DFT results

According to r²SCAN+U, LaNaNiO6Ru (C2/c) (element: Na) has a binding energy averaged over all Na atoms in the crystal of 4.24 eV per atom, an average voltage for full Na extraction of 4.24 V, a Na-induced volumetric strain with respect to the empty framework of 2.5 %, an E_hull of the fully Na-depleted phase (that phase excluded from the hull) of 139 meV per atom and a max. strain at 100% Na removal of 2.3 %.